BiSF (space group P4/nmm) by PBEsol -> unit cell volume 105.6 Å³, number of atoms in the cell 6, volume per atom 17.59 Å³
Pb2Sn2SeTe3 (space group R-3m) by PET-OMat-S (machine-learned potential) -> cell volume V (hexagonal axes) 786.4 Å³, number of formula units Z 3
PdAlO2 (space group R-3m) by LDA -> unit cell volume (hexagonal axes, 12 atoms) 120.6 Å³
MgLaMn2Al (space group F222) by HSE06 (remark: doubtful) -> volume of the conventional unit cell 480.5 Å³, number of atoms in the cell 20
Bi2MoO6 (space group Cmce) by r2SCAN -> cell volume (36 atoms) 481.7 Å³
HfTi2Al2N5 (space group R-3m) by r2SCAN -> unit cell volume (hexagonal axes, Z = 3) 284.9 Å³
Sb2Ni2Al2O9 (space group Pbam) by PBE+U -> unit cell volume 393.3 Å³, number of formula units Z 2, volume per atom 13.11 Å³
ZrVC (space group Cmmm) by PBEsol -> cell volume 163.1 Å³, number of atoms in the cell 12